* IrLiPSc [F-43m, No. 216]: Meep, on r2SCAN with the gap of HSE06 extinction ratio of the wire grid at 365 nm 31.8 dB, wire-grid transmittance T at λ = 365 nm 64 %
* AlNi6Si [P4/mmm, No. 123]: Meep, on r2SCAN extinction ratio of the wire grid at 365 nm 19.7 dB, wire-grid transmittance T at λ = 365 nm 63 %
* popovite (As2Cu5O10): Meep, on r2SCAN+U with the gap of HSE06 extinction ratio of the wire grid at 365 nm 0.8 dB, wire-grid transmittance T at λ = 365 nm 94 %